Computed values

r²SCAN gives tetragonal Nb4Rh5In (P4/mmm, no. 123) an energy above the hull (EAH) of 23 meV per atom, an energy of cohesion of 5.99 eV/atom, a DOS at the Fermi level of 0.71 per eV per atom, a bare Sommerfeld coefficient of 16.8 mJ/(mol K²) and a theoretical density of 10.51 g/cm^3.

PBEsol gives B2 YAu (Pm-3m) a linear CTE α_avg (300 K) of 13.65 10⁻⁶/K, a Grüneisen parameter at room temperature of 2.125, a molar heat capacity at constant pressure and 300 K of 51.14 J/(mol K) and an entropy at 298.15 K of 101.42 J/(mol K).

r²SCAN predicts that tetragonal NbNi5Zn2 (I4/mmm, no. 139) has an energy above the hull (EAH) of 0.0 meV per atom, an energy of cohesion of 4.35 eV/atom, a DOS at the Fermi level of 0.34 per eV per atom, a bare Sommerfeld coefficient of 6.32 mJ/(mol K²) and a theoretical density of 9.08 g/cm^3.

r²SCAN predicts that tetragonal Ti4CoIr3 (I4/mmm, no. 139) has an energy above the hull (EAH) of 27 meV per atom, an energy of cohesion of 6.42 eV/atom, a DOS at the Fermi level of 0.71 per eV per atom, a bare Sommerfeld coefficient of 13.36 mJ/(mol K²), a theoretical density of 11.73 g/cm^3 and a formation energy with SOC of -0.817 eV/atom.

r²SCAN gives rhombohedral Ac6BiO12 (R-3, no. 148) an energy above the hull (EAH) of 41 meV per atom, an energy of cohesion of 6.09 eV/atom, a DOS at the Fermi level of 0.56 per eV per atom, a bare Sommerfeld coefficient of 25.3 mJ/(mol K²), a theoretical density of 8.47 g/cm^3 and a formation energy with SOC of -3.044 eV/atom.

r²SCAN gives cubic VMo3 (Fm-3m, no. 225) an energy above the hull (EAH) of 3 meV per atom, an energy of cohesion of 5.49 eV/atom, a DOS at the Fermi level of 0.50 per eV per atom, a bare Sommerfeld coefficient of 4.72 mJ/(mol K²) and a theoretical density of 9.38 g/cm^3.

PBEsol+DMFT predicts that TiTa2NiAl8 (Fmmm) (Fmmm order with 100% unlike pairs) has a linear specific heat coefficient γ of 12.74 mJ/(mol K²).

r²SCAN gives tetragonal In2BiP (P-4m2, no. 115) a linear CTE α_avg (300 K) of 5.688 10⁻⁶/K, a Grüneisen parameter at room temperature of 0.662, a molar heat capacity at constant pressure and 300 K of 95.12 J/(mol K) and an entropy at 298.15 K of 164.92 J/(mol K).

PBEsol+DMFT predicts that tetragonal Nb2Cu3 (I4/mmm, no. 139) has a linear specific heat coefficient γ of 9.750 mJ/(mol K²).

PBEsol+DMFT gives the (110) surface of ZrTi2Fe3 (P4/mmm) (8.4 Å film) a linear specific heat coefficient γ of 22.482 mJ/(mol K²).

r²SCAN gives tetragonal La5Mg2Al (I4/mmm, no. 139) an energy above the hull (EAH) of 97 meV per atom, an energy of cohesion of 3.43 eV/atom, a DOS at the Fermi level of 1.12 per eV per atom, a bare Sommerfeld coefficient of 21.12 mJ/(mol K²) and a theoretical density of 5.06 g/cm^3.

r²SCAN predicts that tetragonal BaSrAg2S2F2 (P4mm, no. 99) has a constant-volume heat capacity (Cv, 50 K) of 72.0 J/(mol K), a constant-volume heat capacity (Cv, 100 K) of 132.8 J/(mol K), a constant-volume heat capacity (Cv, 200 K) of 176.0 J/(mol K), a constant-volume heat capacity (Cv, 298 K) of 188.0 J/(mol K), a constant-volume heat capacity (Cv, 600 K) of 196.8 J/(mol K) and a constant-volume heat capacity (Cv, 1000 K) of 198.4 J/(mol K).

r2SCAN+U gives rhombohedral Cs2Co3CrF12 (R-3m, no. 166) an energy above the hull (EAH) of 3 meV per atom, a DOS at the Fermi level of 0.15 per eV per atom, a bare Sommerfeld coefficient of 6.5 mJ/(mol K²) and a theoretical density of 4.29 g/cm^3.

r²SCAN gives hexagonal SrIn3 (P63/mmc, no. 194) a vib. entropy (50 K) of 44.0 J/(mol K), a vib. entropy (100 K) of 97.6 J/(mol K), a vib. entropy (200 K) of 162.0 J/(mol K), a vib. entropy (298 K) of 201.2 J/(mol K), a vib. entropy (600 K) of 270.4 J/(mol K) and a vib. entropy (1000 K) of 321.2 J/(mol K).

PBEsol+DMFT gives hexagonal TiCoGe (P-62m, no. 189) (under uniaxial strain of -1.2% in the [11-20] direction) a linear specific heat coefficient γ of 8.289 mJ/(mol K²).

r²SCAN predicts that orthorhombic TbRhGe2 (Immm, no. 71) has an energy above the hull (EAH) of 0.0 meV per atom, a DOS at the Fermi level of 0.25 per eV per atom, a bare Sommerfeld coefficient of 2.36 mJ/(mol K²) and a theoretical density of 8.97 g/cm^3.